copper scandium aluminum selenide (Cu2ScAlSe4) (I-42m, tetragonal), +1.5% biaxial strain parallel to (001); r2SCAN+D3(BJ)+SOC; volume: 22.6 Å³/atom
barium platinum zirconium oxide (Ba3Pt2ZrO9) (P6_3/mmc, hexagonal); r²SCAN; energy above hull: 0.0 meV/atom; cohesive energy: 5.63 eV/atom; density: 8.02 g/cm³; formation energy with spin-orbit coupling: -2.391 eV/atom
barium magnesium hydride (Ba2MgH6) (Fm-3m, cubic), (111)-oriented surface, 18.4 Å thin film; r²SCAN; surface electron affinity: 0.81 eV
Ag2 Ge1 Mn1 S4 (I-42m, tetragonal); r2SCAN shifted to the HSE06 gap; refractive index at long wavelengths: 2.48; electronic permittivity: 6.13; refractive index at 589 nm: 2.77; birefringence at long wavelengths: 0.082; birefringence at 589 nm: 0.103; onset of direct absorption at 1 per μm: 1.97 eV
Y4RuSn (C2/c); r²SCAN; mean Bader basin volume (Y): 21.8 Å³; mean Bader basin volume (Ru): 33.4 Å³; mean Bader basin volume (Sn): 47.5 Å³
zinc manganese telluride (ZnMnTe2) (R3m, rhombohedral); r2SCAN+rVV10; nearest neighbours (Zn–Te): 2.64 Å; nearest neighbours (Mn–Te): 2.70 Å
zinc manganese nitride (ZnMn3N2) (P6_3/mmc, hexagonal); r²SCAN; elastic constant (C11): 241 GPa; elastic constant (C12): 60.6 GPa; elastic constant (C13): 56.2 GPa; elastic constant (C33): 236 GPa; elastic constant (C44): 87.1 GPa
intermetallic Sc5ZrCo4 (P4/mmm, tetragonal); r²SCAN; resistivity times mean free path along worst axis: 207 ×10⁻¹⁶ Ω m²